Calculated properties

Sr2Pd6GaGe in C2/m by DFT (r2SCAN) → resistivity times mean free path along worst axis 29.1 ×10⁻¹⁶ Ω m²